Computed values

Fe3IrSi4 in R3 | r2SCAN | volume: 12 A^3/atom
Cu2O7Sr2TlY in Pmm2 | r2SCAN | volume: 13 A^3/atom
GeMgS4Zn in I-4, +1.2% [110] uniaxial strain | r2SCAN | volume: 22 A^3/atom
CsCaN3O6 in R3 | MACE-MPA-0 (machine-learned potential) | volume: 17 A^3/atom